First-principles data

Bi2AcO4Cl (space group P4/mmm, tetragonal) by DFT (r2SCAN) => unit cell volume (8 atoms) 148.7 Å³
Be3HgSe3Te (space group P3m1, trigonal) by r2SCAN+rVV10 => unit cell volume 169.6 Å³, number of atoms in the cell 8
ZnIn2SiN4 (space group Pm, monoclinic) by DFT (r2SCAN) => unit cell volume (Z = 1) 105.0 Å³, volume per atom 13.12 Å³
RbCsI2Se6 (space group Pm) by DFT (r2SCAN) => unit cell volume 384.5 Å³, number of atoms in the cell 10
ordered Hf0.5Zr0.5O2 (space group Pmmn, orthorhombic) by MACE-MPA-0 (machine-learned potential) => unit cell volume 138.3 Å³, number of atoms in the cell 12, volume per atom 11.53 Å³
InBAsSb (space group Pm, monoclinic) by PET-MAD-S 1.6 (machine-learned potential) => unit cell volume (Z = 2) 182.9 Å³
IrNiLuB (space group P3_212, trigonal) by DFT (PBE) => unit cell volume 171.4 Å³, number of formula units Z 3
Co2SO5 (space group C2, monoclinic) by PBE+U => unit cell volume (Z = 4) 414.4 Å³
CsGeBr2Cl (space group Cm, monoclinic) by DFT (PBE) => unit cell volume 365.7 Å³, number of formula units Z 2, volume per atom 36.57 Å³
Ni4Y3LaO10 (space group Pm, monoclinic) by hybrid DFT (HSE06) => unit cell volume (18 atoms) 212.2 Å³
CuLaF6 (space group R-3m, rhombohedral) by DFT (r2SCAN) => unit cell volume (hexagonal axes) 286.6 Å³, number of formula units Z 3
Fe9Pt2Pd (space group P4/mmm) by EAM (force field) => unit cell volume 146.1 Å³, number of formula units Z 1, volume per atom 12.17 Å³
Ti2BiNaO6 (space group R3, rhombohedral) by DFT (PBEsol) => unit cell volume (hexagonal axes, Z = 3) 348.5 Å³
Sn6O (space group P-31c, trigonal) by GFN1-xTB (tight binding) => unit cell volume (Z = 2) 251.3 Å³
W3CuY4Ba8O24 (space group I4/mmm, tetragonal) by r2SCAN+U => unit cell volume (Z = 2) 1198 Å³, volume per atom 14.98 Å³
Zn3BeSeTe3 (space group Pmm2, orthorhombic) by optB88-vdW => unit cell volume 208.3 Å³, number of atoms in the cell 8, volume per atom 26.04 Å³
RhCu3K2F12 (space group C2, monoclinic) by DFT (r2SCAN) => unit cell volume (36 atoms) 545.4 Å³, volume per atom 15.15 Å³
SrSi7As10 (space group P1) by DFT (r2SCAN) => unit cell volume 414.9 Å³, number of atoms in the cell 18
Ti2SbS (space group R3m, rhombohedral) by optB86b-vdW => unit cell volume (hexagonal axes) 211.8 Å³, number of formula units Z 3, volume per atom 17.65 Å³
MnMgB2O5 (space group P-1, triclinic) by r2SCAN+U => unit cell volume (18 atoms) 179.1 Å³
Fe15O16 (space group C2/m) by r2SCAN+U => unit cell volume 657.2 Å³, number of atoms in the cell 62
Mo7Se8 (space group P-1, triclinic) by DFT (r2SCAN) => unit cell volume 315.9 Å³, number of atoms in the cell 15
Al2GaPAs2 (space group P3m1, trigonal) by PET-OMAD-S (machine-learned potential) => unit cell volume (Z = 1) 131.8 Å³
Bi4CaSrBa2Li4 (space group C2/m, monoclinic) by hybrid DFT (HSE06) => unit cell volume 726.0 Å³, number of formula units Z 2
BiFrBr6 (space group R-3, rhombohedral) by r2SCAN+rVV10 => unit cell volume (hexagonal axes) 841.7 Å³, number of formula units Z 3
BaKAs (space group P6_3/mmc, hexagonal) by WC => unit cell volume (Z = 2) 194.3 Å³
KI (space group Fd-3m, cubic) by DFT (PBE) => unit cell volume 686.7 Å³, number of formula units Z 8, volume per atom 42.92 Å³
GaAl3Ni4Mn4Nb4 (space group P-43m, cubic) by MACE-MPA-0 (machine-learned potential) => unit cell volume 217.2 Å³, number of atoms in the cell 16, volume per atom 13.58 Å³
ordered Sc0.5Al0.5N (space group R-3m, rhombohedral) by DFT (PBEsol) => unit cell volume (hexagonal axes, 12 atoms) 116.9 Å³, volume per atom 9.738 Å³
Cu2Au2O3 (space group I4_1/amd, tetragonal) by DFT (r2SCAN) => unit cell volume (28 atoms) 374.6 Å³
Ag2CuC3N3Se2S (space group Cm, monoclinic) by DFT (r2SCAN) => unit cell volume 533.7 Å³, number of atoms in the cell 24
ZrCu2Ge2 (space group Fmmm) by hybrid DFT (HSE06) => unit cell volume (Z = 4) 310.0 Å³, volume per atom 15.50 Å³